Calculated properties

Compound	Symmetry	Functional	Result
Ag6TaNbTe8	P-4m2	r2SCAN+rVV10 shifted to the HSE06 gap	refractive index at 589 nm (E ⊥ c) 3.36; RI at 589 nm (along c) 3.37
MgGa6Al	P4/mmm	r²SCAN	modulus of elasticity in shear 9.1 GPa; Young's modulus 26.0 GPa; Poisson's ratio 0.43; crystallographic density D_x 5.57 g/cm³; bulk modulus 60.9 GPa; universal anisotropic index 3.2